DFT results

According to the study of doping limits (r2SCAN+rVV10, against HSE06's band edges), CuIn2AsS2 [I-4m2] has an n-type Fermi-level pinning position below the conduction band edge of -0.54 eV and an EF − EV at the p-type doping limit of 0.28 eV.
At the the study of doping limits (r2SCAN, against HSE06's band edges) level, scheelite-type barium tungstate shows an n-type Fermi-level pinning position below the conduction band edge of 0.869 eV and an EF − EV at the p-type doping limit of 1.36 eV.